First-principles data

formula  symmetry  case  theory  remark  result
NaPoSe2(110)  I4_1/amd  8.4 Å thick  AM05  -  surface electron affinity 3.79 eV
Hf4BN3  Pm-3m  -  r2SCAN  metallic, and in good metals electrons carry most of the heat  electronic thermal conductivity from the Wiedemann–Franz law at 300 K 35 W/m-K; ratio of bulk modulus to shear modulus 1.41; longitudinal elastic wave velocity (vl) 6.10 km/s; transverse sound velocity 3.68 km/s; vm 4.07 km/s; Debye temperature 528 K; κL,min 1.4 W/m-K
Ta5C3  Cm  -  r2SCAN  -  E_f -0.71 eV/atom
Ag2CdSnS4  Pc  missing sulfur atom (v_S), at (0.37, 0.15, 1.0) on Wyckoff site 2a, growth optimized to form this defect  r²SCAN+rVV10 with HSE06 band edges  further charges may be stable  ΔEf(q = +2) with the Fermi energy at the VBM 0.88 eV; ΔEf(q = +1) with the Fermi energy at the VBM 1.59 eV; ΔEf(q = 0) with the Fermi energy at the VBM 1.32 eV